Calculated properties

With DFT-LDA, we obtain for D03 Fe3Ga (Fm-3m) a total spin moment of 5.55 μB/formula unit.

With HSE06 hybrid DFT, we obtain for MnCo7 (P4/mmm) (remark: another spin order may be lower) a total spin moment of 11.58 μB/formula unit.